DFT results

TlBS2 in R-3c was studied in r2SCAN+rVV10, where its conventional cell volume (hexagonal axes) equals 1726 Å³, its number of formula units Z equals 18 and its volume per atom equals 23.97 Å³.